Calculated properties

Ta₂O₅ (I4/mmm) by PBE => cell volume 266.6 Å³, number of atoms in the cell 14
GePbC2 (P-4m2) by PBEsol+D3(BJ) => unit cell volume (4 atoms) 57.88 Å³
CaPr₂Te₄ (I4̄2d) by r2SCAN+rVV10 => cell volume V 878.1 Å³, number of formula units Z 4
Sr₂HfMoO₆ (P2₁/c) by r2SCAN+U => unit cell volume (Z = 2) 265.6 Å³, volume per atom 13.28 Å³
Os₄Ge₃Si (R3) by r2SCAN => unit cell volume (hexagonal axes) 346.3 Å³, number of formula units Z 3
ordered AlSb₀.₂₅As₀.₇₅ (P4̄3m) by PBE => volume of the unit cell 201.1 Å³, number of atoms in the cell 8
WC-type VN (P-6m2) by r2SCAN => volume of the conventional unit cell 17.05 Å³, number of atoms in the cell 2
NbPt2Si3 (Pmc21) by PET-OMat-S (machine-learned potential) => conventional cell volume (12 atoms) 187.1 Å³